Simulation summary

Crystal & Symmetry & Method & Maximum zone-centre vibrational frequency of the computational cell [cm-1] \\
\hline
Sn₂Pb₄ZnMgSe₄S₄ & Pm & PET-OMat-S (machine-learned potential) & 272.4 \\